First-principles data

| Crystal | Theory | Remark | Result |
|---|---|---|---|
| magnesium(0001) (P6_3/mmc) deposited on platinum diselenide (0001) (P-3m1), lattice match 2 | r²SCAN+rVV10 | - | work of separation (WoS) 0.924 J/m2; shortest film–substrate distance 2.56 Å; contact potential difference Φ(film) − Φ(substrate) -1.08 eV |
| F-43m AlP(100) on R-3m CdCN2(01-12) | r²SCAN+rVV10 | - | work of separation (WoS) 1.17 J/m2; shortest film–substrate distance 1.89 Å; potential step due to the interface dipole 0.850 eV |
| Fm-3m NbN(100) on P63/mmc AlTi4N3(0001) | r²SCAN+rVV10 | - | work of separation (WoS) 3.76 J/m2; shortest film–substrate distance 2.14 Å; contact potential difference Φ(film) − Φ(substrate) -1.68 eV |
| AlInP2(112) (P-4m2) [zincblende (110)] deposited on aluminum arsenide (110) (F-43m) | r²SCAN+rVV10 | - | work of separation (WoS) 2.00 J/m2; shortest film–substrate distance 2.36 Å; potential step due to the interface dipole 0.00375 eV |
| Cmcm InBr(010) on R-3m YOF(0001) | r²SCAN+rVV10 | - | work of separation (WoS) 0.28 J/m2; shortest film–substrate distance 3.05 Å; potential step due to the interface dipole -0.05 eV |
| nickel monosilicide (001) (Pnma) deposited on dicobalt silicide (001) (Pnma) | r²SCAN+rVV10 | - | work of separation (WoS) 3.96 J/m2; shortest film–substrate distance 2.19 Å; contact potential difference Φ(film) − Φ(substrate) -0.23 eV |
| zinc monoantimonide (010) (Pbca) deposited on indium phosphide (110) (F-43m) | r²SCAN+rVV10 | - | work of separation (WoS) 0.944 J/m2; shortest film–substrate distance 2.31 Å; potential step due to the interface dipole -0.292 eV |
| niobium(110) (Im-3m) deposited on yttrium indium oxide (11-20) (P6_3cm) | r²SCAN+rVV10 | this method failed a lab check: work of separation | work of separation (WoS) 2.31 J/m2 |
| NbIr3(100) (Pm-3m) deposited on TaIr3(100) (Pm-3m), lattice match 3 | r²SCAN+rVV10 | - | work of separation (WoS) 7.91 J/m2; shortest film–substrate distance 2.75 Å; contact potential difference Φ(film) − Φ(substrate) -0.0618 eV |
| R-3m KTbS2(10-14) on Fm-3m NaBr(100) | r²SCAN+rVV10 | - | work of separation (WoS) 0.65 J/m2; shortest film–substrate distance 2.79 Å; potential step due to the interface dipole 0.01 eV |
| boron subphosphide (01-12) (R-3m) deposited on InGaN2(100) (Pmc2_1) [wurtzite (11-20)] | r²SCAN+rVV10 | - | work of separation (WoS) 3.41 J/m2; shortest film–substrate distance 1.51 Å; potential step due to the interface dipole 0.31 eV |
| titanium nitride (100) (Fm-3m) deposited on KAs(001) (P2_12_12_1) | r²SCAN+rVV10 | this method failed a lab check: work of separation | work of separation (WoS) 0.391 J/m2 |